DFT results

When the 151Eu Mössbauer spectrum of Eu2NH [R-3m] is calculated with r²SCAN, the europium isomer shift referenced to EuF3 is -6.2 mm/s, the Eu quadrupole interaction eQV_zz is 4.12 mm/s, the europium electric field gradient (Vzz) is 3.28 ×10²¹ V/m² and the η of the EFG at Eu is 0.00.
We ran r²SCAN on US2O9 [P-1] and found that its enthalpy of formation is -2.0 eV/atom.
We ran r²SCAN+rVV10 on Sn2SbSe3 [Immm] and found that its Drude plasma frequency is 4.36 eV, its Fermi-surface rms average of vF is 7.77 ×10⁵ m/s, its resistivity–mean free path product (ρλ) is 22.0 ×10⁻¹⁶ Ω m², its min. plasma freq. is 3.00 eV, its largest principal plasma frequency is 5.21 eV and its resistivity–mean free path product along the best axis is 17.8 ×10⁻¹⁶ Ω m².
We ran WC on La2Cu2Sn [Cmmm] and found that its calculated electronic band gap is 0.0 eV.
We ran r²SCAN on Hf4C3 [C2/m] and found that its shear modulus is 145 GPa and its Young modulus is 347 GPa.
When C20H10ClFN2O [P-1] is calculated with r²SCAN+rVV10 shifted to the HSE06 gap, the static refractive index n(0) is 2.01, the high-frequency dielectric constant is 4.02, the 589 nm refractive index is 2.38, the birefringence in the long-wavelength limit is 0.567, the birefringence at 589 nm is 1.104 and the direct absorption edge (α = 1 μm⁻¹) is 2.15 eV.
We ran PBEsol on Zn4Mg2Se3S2Te [P1] and found that its static dielectric constant is 9.
We ran r²SCAN+U shifted to the HSE06 gap on TaMnSr2O6 [I4/mmm] and found that its static refractive index n(0) is 2.06, its high-frequency dielectric constant is 4.24 and its 589 nm refractive index is 2.12.
We ran r²SCAN on InAs3O9 [P-1] and found that its enthalpy of formation is -1.4 eV/atom.
When AgSc2S [Cmcm] is calculated with r²SCAN, the real part ε1 of the complex permittivity for 633 nm light is -6.9 and the imaginary dielectric function ε2(633 nm) is 8.9.
When trigonal iron phosphate is calculated with r²SCAN+U and HSE06, the static dielectric constant is 6.
When the InAlAs (6.25% In)–InPSb (31.25% Sb) heterointerface, pseudomorphic on InP(001) is calculated with HSE06 with spin–orbit coupling, the ΔEc (InP0.6875Sb0.3125 relative to In0.0625Al0.9375As) is -0.410 eV and the calculated Eg(In0.0625Al0.9375As) is 1.660 eV.
We ran r²SCAN on Zn5Cu4Fe [P4/mmm] and found that its shear modulus is 49.4 GPa, its Young modulus is 132 GPa, its negative ratio of transverse to axial strain is 0.34, its density ρ is 8.48 g/cc, its bulk modulus of elasticity is 135 GPa and its universal anisotropy index (5G_V/GR + KV/KR − 6) is 3.1.
We ran r²SCAN with HSE06 band edges on a Na-on-Cs substitution (Na_Cs) in cesium nitrite (CsNO2) [P3_121] (in equilibrium with the host's decomposition products) and found that its formation energy with the Fermi level at midgap is 1.05 eV.
We ran HSE06 on C13H14FNO7S [P2_1] and found that its calculated electronic band gap is 4.4 eV.
We ran r²SCAN on Al2Pd2Ce [P4/nmm] and found that its Ce atomic magnetic moment μ(Ce) is 1.01 Bohr magnetons.
We ran r²SCAN on A15 vanadium-gallium and found that its absorption cross section per particle volume (C_abs/V) for a small sphere immersed in water, 400 to 700 nm is 11 μm²/μm³ and its absorption cross section per particle volume (C_abs/V) for a small sphere immersed in water, 700 to 1350 nm is 4.2 μm²/μm³.
We ran r²SCAN+rVV10 on AgH2F6 [C2/m] and found that its hole effective density of states (Nv) at 300 K is 5.1e+20 per cm³ and its splitting between the top valence band and the next same-spin band is 0.03 eV.
We ran PBEsol on a neutral vacancy on the Hf sublattice (V_Hf) (site 6 of 6) in Ta2Hf6C5N3 [Pm] (supercell of 32 atoms) and found that its electronic DOS in a window of about ±0.4 eV centered on the Fermi energy is 0.250 states/eV per atom.
When Al3Zn5 [R-3m] is calculated with r²SCAN, the absorption cross section per particle volume (C_abs/V) for a small sphere immersed in water, 400 to 700 nm is 5.8 μm²/μm³ and the absorption cross section per particle volume (C_abs/V) for a small sphere immersed in water, 700 to 1350 nm is 0.82 μm²/μm³.
When ordered Hf0.5Zr0.5TaGe [I4mm] is calculated with MACE-MPA-0 (machine-learned potential), the bulk modulus B0 is 156 GPa.
We ran r²SCAN on a neutral vacancy on the Ge sublattice (V_Ge) in Nb5Ge [Cmmm] (supercell of 24 atoms) and found that its max. displacement of host atoms is 0.104 Å.
When pyrophanite (MnTiO3) [R-3] is calculated with r²SCAN+U, the Ti–O nearest-neighbor distance is 1.88 Å and the Mn–O nearest-neighbor distance is 2.11 Å.
We ran r²SCAN on InPt2Sr8 [C2/m] and found that its number of 5d electrons per platinum atom in filled states is 9.5, its occupied Pt 5d band centre relative to EF is -2.86 eV, its number of 5s electrons per indium atom in filled states is 1.7, its occupied In 5s band centre relative to EF is -4.99 eV, its number of 5p electrons per indium atom in filled states is 3.5 and its occupied In 5p band centre relative to EF is -0.96 eV.